First-principles data

Crystal	Symmetry	experimental value	Method	Result
Fe2 Sc7 Te2	Imm2, #44	-	DFT-r2SCAN	rigidity modulus 41.6 GPa; E 104 GPa; Poisson coefficient 0.25; volumetric mass density 4.70 g/cm3; B 69.7 GPa; universal anisotropy index A^U 0.15
scheelite-type NaLaMo2O8	I-4	NaLaMo2O8 (scheelite, I41/a): density 4.79 g/cm³ (single crystal)	DFT-r2SCAN	rigidity modulus 32.1 GPa; E 83.8 GPa; Poisson coefficient 0.30; volumetric mass density 4.83 g/cm3; B 70.9 GPa; universal anisotropy index A^U 0.44
In1 Rh5 Y4	P4/mmm, #123	-	DFT-r2SCAN	rigidity modulus 38.2 GPa; E 104 GPa; Poisson coefficient 0.36; volumetric mass density 8.51 g/cm3; B 124 GPa; universal anisotropy index A^U 0.78
NiRh4Ga5	P4/mmm	-	DFT-r2SCAN	rigidity modulus 63.0 GPa; E 171 GPa; Poisson coefficient 0.36; volumetric mass density 10.3 g/cm3; B 203 GPa; universal anisotropy index A^U 0.88
As2 Co1 Hf4 Ni1	Pm, #6	-	DFT-r2SCAN	rigidity modulus 91.7 GPa; E 230 GPa; Poisson coefficient 0.25; volumetric mass density 11.9 g/cm3; B 155 GPa; universal anisotropy index A^U 0.34
B1 Co2 Hf1 Si1	I4mm, #107	-	DFT-r2SCAN	rigidity modulus 144 GPa; E 358 GPa; Poisson coefficient 0.24; volumetric mass density 9.68 g/cm3; B 230 GPa; universal anisotropy index A^U 0.23
calcium pyroantimonate	Fd-3m, #227	-	DFT-r2SCAN	rigidity modulus 105 GPa; E 259 GPa
Ba1 Ga12 Rh6	R-3m, #166	-	DFT-r2SCAN	rigidity modulus 47.2 GPa; E 124 GPa; Poisson coefficient 0.31; volumetric mass density 8.17 g/cm3; B 111 GPa; universal anisotropy index A^U 0.33
Hf2 Mo1 O5	P-1, #2	-	DFT-r2SCAN	rigidity modulus 49 GPa; E 133 GPa
Mg16PtAl12	Cm	-	DFT-r2SCAN	rigidity modulus 27.9 GPa; E 72.0 GPa; Poisson coefficient 0.29; volumetric mass density 2.69 g/cm3; B 56.7 GPa; universal anisotropy index A^U 0.26
CrW3(PO4)6	P1	-	r2SCAN+U	rigidity modulus 41.2 GPa; E 101 GPa; Poisson coefficient 0.22; volumetric mass density 4.21 g/cm3; B 59.6 GPa; universal anisotropy index A^U 1.6
Cu2Sb2S5	C2/m	-	r2SCAN+rVV10	rigidity modulus 14.2 GPa; E 38.0 GPa; Poisson coefficient 0.33; volumetric mass density 4.53 g/cm3; B 30.9 GPa; universal anisotropy index A^U 2.7